| Compound | Space group | Method | Result |
|---|---|---|---|
| Ti2GeWN6 | Cc, No. 9 | r2SCAN | mass per unit volume 6.53 g/cm3; cohesive energy 5.88 eV per atom |
| MnTi8Ge2 | Immm, No. 71 | r2SCAN | modulus of rigidity (G) 64.3 GPa; E 164 GPa; ν 0.28; mass per unit volume 5.53 g/cm3; bulk modulus −V(∂P/∂V) 123 GPa; universal anisotropy index A^U 0.17 |